Computed values

r²SCAN+rVV10 gives Sn3Sc5 (P63/mcm, no. 193) a cell volume V of 370.7 Å³, a number of atoms in the cell of 16 and a volume per atom of 23.17 Å³.

DFT-r2SCAN gives PtRh6Ni8 (P-1, no. 2) a cell volume V of 186.4 Å³ and a number of formula units Z of 1.

DFT-r2SCAN gives δ-AuSn (P63/mmc) a cell volume V (Z = 2) of 92.17 Å³.

DFT-PBEsol predicts that Ga6N5P (P3m1, no. 156) has a cell volume V (12 atoms) of 151.3 Å³ and a volume per atom of 12.61 Å³.

DFT (LDA) predicts that SnBi2PbO6 (R3, no. 146) has a cell volume V (hexagonal axes, Z = 3) of 452.5 Å³.

vdW-DF-cx predicts that AlGaNbTi (Pmmm, no. 47) has a cell volume V of 63.33 Å³ and a number of atoms in the cell of 4.

r²SCAN+rVV10 gives FeBiBa2S5 (Pnma, no. 62) a cell volume V (36 atoms) of 950.4 Å³ and a volume per atom of 26.40 Å³.

N12 gives CaZrO3 (R-3c) a cell volume V (hexagonal axes, 30 atoms) of 385.3 Å³.